According to r2SCAN, TbRuAsO in P4/nmm has a volume of the conventional unit cell (Z = 2) of 131.2 Å³ and a volume per atom of 16.40 Å³.